Within r²SCAN, TiNbO4 in Cmmm is found to have a unit-cell volume (Z = 2) of 133.3 Å³.
Ba3GeO in Pm-3m was studied in r²SCAN, where its volume of the unit cell (5 atoms) equals 154.9 Å³ and its volume per atom equals 30.97 Å³.
Within PBEsol, Pb2SnHgSe4 in P2/m is found to have a unit-cell volume (8 atoms) of 211.4 Å³.
Within r2SCAN+D4, PBrCl₂ in Pnma is found to have a unit cell volume of 475.0 Å³ and a number of atoms in the cell of 16.
Within PBE, ordered K₀.₈Na₀.₂Cl in C2/m is found to have a cell volume V of 603.0 Å³, a number of atoms in the cell of 20 and a volume per atom of 30.15 Å³.
Within r²SCAN, CuRu5Pt2Zn2 in C2 is found to have a volume of the conventional unit cell (Z = 2) of 274.6 Å³.
InYSr₂Te₄ in C2/m was studied in r²SCAN, where its unit cell volume (16 atoms) equals 568.5 Å³ and its volume per atom equals 35.53 Å³.
Within PBE, HfTa2O7 in C2/c is found to have a unit cell volume of 502.8 Å³, a number of atoms in the cell of 40 and a volume per atom of 12.57 Å³.
famatinite Cu₃SbS₄ was studied in PBEsol, where its cell volume equals 303.3 Å³ and its number of atoms in the cell equals 16.
Within LDA, ZnNiSc₂ in P4/mmm is found to have a conventional cell volume (Z = 1) of 63.47 Å³ and a volume per atom of 15.87 Å³.
ZrMgO₃ in I4/mcm was studied in PBEsol, where its unit-cell volume (Z = 4) equals 247.2 Å³.
CsLuS2 in R-3m was studied in PBEsol, where its unit cell volume (hexagonal axes) equals 321.5 Å³ and its number of formula units Z equals 3.